With a model fitted to full electron-phonon transport (PBEsol, on bands fitted to HSE06's), we obtain for CaGa2P2 (space group P63/mmc) a p-type PF_max (averaged over directions, model fitted to full electron-phonon matrix elements) of 9.0 μW/(cm K²) and a peak directionally averaged thermoelectric power factor for electrons, predicted by a model fit to full matrix elements of 30 μW/(cm K²). With HSE06, we obtain for Ag2TaF8 (space group C2/m) a calculated E_g (one spin channel) of 5.23 eV. Calculations on a (11-20)-oriented surface of Hg2NaRbBr6 (space group R-3) (14.2 Å thick film) with r²SCAN (remark: doubtful: the cells may differ in a second way, such as a distortion that only some of them made, so their differences needn't come from the stated change) yield a surface electron affinity (EA) of 4.2 eV. Calculations on a cubic YH2 (111)/rhombohedral MgCN2 (01-12) stack with r2SCAN+rVV10 yield a d_min (film–substrate) of 1.94 Å and a dipole potential step across the interface of 0.31 eV. With vdW-DF-C09, we obtain for the point defect N_O (3-fold site) in SnPbLa2O6 (space group R3) (1/24 substitution) a total magnetic moment per cell of 1 Bohr magnetons and a largest local magnetic moment (spin contribution) of 0.329 Bohr magnetons. Calculations on Cu5YO4 (space group P2/c) with r2SCAN+rVV10 yield a V/N of 14 A^3/atom. With r²SCAN, we obtain for a (100)-oriented surface of Al9Nb2Ta (space group C2/m) (8.5 Å thick film) a specific surface energy of 2.4 J/m2. Calculations on C on Ta's site in amorphous Ta2O5 with HSE06 (remark: this method missed its lab check; a learned potential made the glass; only 3 of 6 sites gave a value) yield a standard deviation of the vertical 0 → -1 trap level above the valence band edge, taken over sites of 0.82 eV and a standard deviation of the vertical -3 → -2 trap level above the valence band edge, taken over sites of 0.57 eV. With LDA+SOC, we obtain for an atomically thin sheet of UO2F2 (space group R-3m) (2L) a surface ionization potential of 8.9 eV. Calculations on Cu3Ba2NaO6 (space group Fmmm) with r²SCAN yield a m_h* along b of 13 m_e. Calculations on MnHgNa2Cl6 (space group R3) with PBEsol yield a V/N of 23 A^3/atom. With r2SCAN+rVV10, we obtain for Sc3BiSb2 (space group C2/c) an ε_2^inter(0.5 eV) of 5.3, an ε_2^inter(0.75 eV) of 5.1, an ε_2^inter(1 eV) of 14, an ε_2^inter(1.25 eV) of 17, an ε_2^inter(1.5 eV) of 17 and an ε_2^inter(2 eV) of 16. With vdW-DF2, we obtain for Pd8Co (space group I4/mmm) a mean density of states in a window of roughly ±0.2 eV centred on E_F of 1.470 states/eV per atom, a spin polarization near the Fermi level of -45.42 % and a largest local magnetic moment (spin contribution) of 2.150 Bohr magnetons. With r²SCAN, we obtain for Ba3GaO5 (space group I4/mcm) a volumetric mass density of 6.030 g/cm^3, an avg. NN distance r_NN of 2.233 Å, a length of lattice vector a of 7.224 Å, a lattice parameter c of 11.85 Å and a mean Ga–neighbor distance (4 nearest neighbors) of 1.847 Å. With r²SCAN, we obtain for tin indium gallium oxide glass (Sn0.7In0.24Ga0.06O1.85) (remark: a learned potential made the glass) a static dielectric constant ε_0 of 15.441. Calculations on EuBiW2O9 (space group Pnma) with revPBE+D3 yield an E_f of -2.1 eV/atom. With HSE06, we obtain for KO4H4F (space group Pbca) a calculated band gap of 7.0 eV. With r2SCAN+rVV10, we obtain for a tetragonal NdOBr (001)/cubic Lu2O3 (110) stack a work of separation W_sep of 0.33 J/m2, a d_min (film–substrate) of 3.10 Å and a dipole potential step across the interface of -0.03 eV. Calculations on SeOCl2 (space group P2_1/c) with r2SCAN+rVV10 yield a V_zz(Se) of -33.7 ×10²¹ V/m², an asymmetry parameter of the electric field gradient at Se of 0.20, a V_zz(O) of 12.8 ×10²¹ V/m², an asymmetry parameter of the electric field gradient at O of 0.20, a magnitude of e²qQ/h at the O site of 7.92 MHz and a position of the highest-frequency peak in the oxygen NQR spectrum of 2.36 MHz. Calculations on a tetragonal BiOCl (001)/orthorhombic Ag2SO4 (011) stack with r2SCAN+rVV10 yield a work of separation W_sep of 0.425 J/m2, a d_min (film–substrate) of 2.74 Å and a dipole potential step across the interface of -0.422 eV. Calculations on CuGdBaTeSe2 (space group Cmcm) with r2SCAN+rVV10 yield a m_e* along a of 0.36 m_e, a m_e* along c of 0.95 m_e and a m_e*[010] of 1.3 m_e. With HSE06, we obtain for In2Cu4TiHf (space group P4/mmm) (remark: without LO-TO splitting) a top zone-centre optical mode of 233 1/cm. With r²SCAN, we obtain for the point defect Mn_Pd in Pd2Nb (space group Immm) (1/18 substitution) a mean density of states in a window of roughly ±0.4 eV centred on E_F of 0.613 states/eV per atom, a spin polarization near the Fermi level of -5.17 %, a total magnetic moment per cell of 3.71 Bohr magnetons and a largest local magnetic moment (spin contribution) of 3.744 Bohr magnetons. Calculations on GaMnAg2S4 (space group I-4) with r²SCAN yield a calculated E_g (insulating spin channel) of 2.22 eV. Calculations on CsGa7 (space group R-3m) with r2SCAN + SOC (remark: The undoped crystal's own electrons and holes change the coefficient by 10 μV/K or more up to 10²⁰ per cm³ at 300 K, up to 10²⁰ at 600 K and up to 10²⁰ at 900 K, and the second set's often at heavier doping and lower temperature too. Those values, of which some even have their sign reversed, hang on the overlap, and on giving electrons and holes the same relaxation time. r2SCAN can close a real gap. HSE06 gives these bands no gap) yield a relaxation-time-normalized electrical conductivity of the undoped crystal at 300 K of 130 ×10¹⁸ per Ω m s, a relaxation-time-normalized electrical conductivity of the undoped crystal at 600 K of 120 ×10¹⁸ per Ω m s and a relaxation-time-normalized electrical conductivity of the undoped crystal at 900 K of 120 ×10¹⁸ per Ω m s. With r2SCAN+U, we obtain for NpAgTl2Br8 (space group P2/m) a magnetisation μ_0M of 0.085 T and a spin polarisation P(E_F) of 1 %. Calculations on the (001) surface of NaCuF3 (space group Pnma) (10.7 Å film) with PBEsol (remark: doubtful: two programs disagree under PBEsol) yield a largest local magnetic moment (spin contribution) of 0.698 Bohr magnetons. With r²SCAN, we obtain for Zn5Ni4 (space group I4/mmm) an average QTAIM charge of Ni of -0.19 e and an average QTAIM charge of Zn of 0.15 e. With r²SCAN, we obtain for Zn4Au3Rh2 (space group P-3m1) a C11 of 258 GPa, a C12 of 135 GPa, a C13 of 113 GPa, a C33 of 216 GPa, a C44 of 49.9 GPa and a C14 of 28.1 GPa. Calculations on Ni2HfP2 (space group P-3m1) with r²SCAN yield a rigidity modulus of 77.9 GPa, an E-modulus of 203 GPa, a lateral contraction ratio ν of 0.31, a volumetric mass density of 8.43 g/cm^3, a K of 174 GPa and a universal anisotropy index (5G_V/G_R + K_V/K_R − 6) of 0.23. Calculations on cubic K2SiH6 (space group Fm-3m) with r²SCAN yield an energy above the hull (EAH) of 0.0 meV atom⁻¹, an E_coh of 2.52 eV/atom and a volumetric mass density of 1.60 g/cm^3. With r²SCAN, we obtain for Sn3AuCa4 (space group Pmm2) a λ at the reflectance dip of 430 nm and a reflectance at the dip of 37 %.